[r2SCAN meta-GGA] SmFe4Al8 (I4/mmm): distance to the convex hull = 0.0 meV/atom, DOS(E_F) = 0.51 per eV per atom, Sommerfeld parameter γ from the bare DOS at E_F = 15.7 mJ/(mol K²), ρ = 5.09 g/cm^3, net magnetic moment excluding 4f moments = 7.22 μB per formula unit